Within DFT-r2SCAN, trigonal Li2CeN2 (space group P-3m1) is found to have an incompressibility of 118 GPa.

Within r²SCAN+rVV10, Cs3AcSb2O6 (space group P-3m1) is found to have a Vzz at the Ac nucleus of -3.69 ×10²¹ V/m², an EFG asymmetry (Ac) of 0.00, a Vzz at the Sb nucleus of -29.7 ×10²¹ V/m², an EFG asymmetry (Sb) of 0.00, a Sb quadrupolar coupling magnitude of 390 MHz and a position of the highest-frequency peak in the antimony NQR spectrum of 117 MHz.

monoclinic Rb3Bi2NpS6 (space group C2/m) was studied in r²SCAN+rVV10, where its E_above_hull equals 0.0 meV/atom, its cohesive energy Ec equals 3.85 eV per atom, its ρ equals 5.36 g/cm3 and its DFT+SOC formation energy equals -1.192 eV per atom.

orthorhombic SrTa2O6 (strontium metatantalate) (space group Pnma) was studied in revPBE+D3, where its formation energy equals -2.95 eV per atom.

In experiments on LaPO4 (monazite, P21/c), the refractive index is 1.787 (at 589 nm, middle principal value) and the refractive index is 1.84 (at 589 nm, greatest principal value). zircon-type lanthanum phosphate was studied in r²SCAN shifted to the HSE06 gap, where its ordinary refractive index at 589 nm equals 1.71 and its refractive index for 589 nm light polarised parallel to the c-axis equals 1.78.

Within r²SCAN+rVV10, tetragonal HgZnGeS4 (space group I-4) is found to have a theoretical minimum direct energy gap of 2.17 eV.

Within DFT-PBEsol, tetragonal Rh5Cd (space group P4/mmm) is found to have an average volume per atom of 14.3 Å3/atom.

tetragonal LaIrGe (space group I41md) was studied in DFT-r2SCAN, where its formation energy equals -0.94 eV per atom.

193Ir Mössbauer spectroscopy of monoclinic Mg17IrZn11 (space group Cm) was studied in DFT-r2SCAN, where its δ(Ir) relative to metallic Ir equals 0.09 mm/s.

orthorhombic NpCoC2 (space group Amm2) was studied in DFT-r2SCAN, where its shortest C–C bond length equals 1.39 Å, its distance between the nearest cobalt and carbon atoms equals 1.95 Å and its distance between the nearest neptunium and carbon atoms equals 2.67 Å.

tetragonal Hf4NiP (space group P4/mcc) was studied in DFT-r2SCAN, where its Ni quadrupolar coupling magnitude equals 12.4 MHz, its position of the highest-frequency peak in the nickel NQR spectrum equals 6.19 MHz, its Vzz at the P nucleus equals 7.50 ×10²¹ V/m² and its EFG asymmetry (P) equals 0.00.

monoclinic Hg2Ge2As3P (space group C2) was studied in r²SCAN + spin-orbit coupling (remark: The undoped crystal's own electrons and holes change the coefficient by 10 μV/K or more up to 10¹⁹ per cm³ at 300 K, up to 10¹⁹ at 600 K and up to 10²⁰ at 900 K, and the second set's often at heavier doping and lower temperature too. Those values, of which some even have their sign reversed, hang on the gap, and on giving electrons and holes the same relaxation time. r2SCAN usually makes a gap too narrow. HSE06 gives these bands a gap of 0.04 eV), where its undoped electrical conductivity over relaxation time at 300 K equals 0.53 ×10¹⁸ per Ω m s, its undoped electrical conductivity over relaxation time at 600 K equals 1.7 ×10¹⁸ per Ω m s and its undoped electrical conductivity over relaxation time at 900 K equals 3.2 ×10¹⁸ per Ω m s.

The S_O defect in rhombohedral TiNb3O6 (space group R-3) (Wyckoff site 18f, x = 0.03, y = 0.21, z = 0.67, optimal growth conditions for forming this defect) was studied in r²SCAN with HSE06 band edges, where its formation energy at the VBM for charge state 0 equals 1.68 eV.

Within TASK, orthorhombic GdBiFe2O6 (space group Pmn21) is found to have a TASK-calculated energy separation between the lowest direct gap and the fundamental gap of 0.12 eV.

Within DFT-r2SCAN, tetragonal ScPdSn4 (space group I4/mcm) is found to have an average Bader volume of Sc of 12.9 Å3, an average Bader volume of Pd of 20.2 Å3 and an average Bader volume of Sn of 26.7 Å3.

Within PBEsol + spin-orbit coupling, Ta2PdS6 (space group C2/m) is found to have an electron–phonon coupling constant λ of 0.30, a proportion of the total e-ph coupling strength λ carried by the three lowest-lying branches of 40 %, a superconducting transition temperature of 0.00 K, a superconducting critical temperature Tc (anisotropic calculation) of 0.00 K, a phonon-enhanced Sommerfeld coefficient of 4.1 mJ/(K² mol of formula units) and a density of states at the Fermi level for both spins of 0.15 per eV per atom.